First-principles data

DFT-r2SCAN predicts that Co$_3$Ir$_4$Ni$_2$ (C2/m, #12) has a magnetic moment of 1.0 μB/atom. DFT-r2SCAN predicts that FeGe$_3$Mn$_4$ (P-31m, #162) has a plasma frequency of 2.69 eV, a rms Fermi velocity of 3.16 ×10⁵ m/s, a resistivity times mean free path of 26.6 ×10⁻¹⁶ Ω m², a lowest plasma frequency of 2.61 eV, a highest plasma frequency of 2.84 eV and a resistivity times mean free path along best axis of 23.1 ×10⁻¹⁶ Ω m². DFT-HSE06 predicts that AlGa$_5$P$_4$Sb$_2$ (Pmm2, #25) (under biaxial strain of +1.5% in the (001) plane, other dimensions fixed) has a lowest optical phonon at the zone centre (negative if imaginary) of 56.12 cm⁻¹. r²SCAN+rVV10 predicts that FePdS2 (P-6m2) has a magnetic moment of 0.6 μB/atom.